DFT results

KCdCrBr6 in P312
functional: r2SCAN
remark: another spin order may be lower
net moment: 3.00 μB/formula unit

phenakite (Be$_{2}$SiO$_{4}$)
functional: r2SCAN+rVV10
net magnetic moment: 0.00 μB per formula unit

AgCo4Sn in F-43m
functional: PBEsol+SOC
remark: another spin order may be lower
magnetic moment: 5.82 μB/formula unit

NbWFe4 in P63mc
functional: PBEsol
total spin moment per formula unit: 1.42 μB

monoclinic UZr$_{3}$N$_{4}$ in P2/c
functional: r2SCAN
remark: the magnetic order is undecided
total magnetic moment: 0.00 μB per formula unit

Al7RhO12 in P-1
functional: HSE06
magnetic moment per formula unit: 0.00 μB

scacchite (MnCl$_{2}$) in R$\bar{3}$m
functional: r2SCAN
magnetic moment: 0.00 μB/formula unit

orthorhombic Fe$_{2}$CoNi in Pmm2
functional: LDA
remark: another spin order may be lower
net magnetic moment per f.u.: 7.24 μB

CrSI in P42/mmc
functional: r2SCAN+rVV10
total magnetic moment: 3.0 μB per formula unit

triclinic Ca$_{15}$GeSi$_{16}$N$_{32}$ in P1
functional: r2SCAN+rVV10
total spin moment: 0.00 μB/formula unit

rhombohedral Ni$_{3}$MnCr$_{2}$(PO$_{4}$)$_{6}$ in R3
functional: r2SCAN+U
magnetic moment: 1.00 μB/formula unit

rhombohedral HgCdHf$_{2}$O$_{6}$ in R3
functional: HSE06
magnetic moment: 0.00 μB/formula unit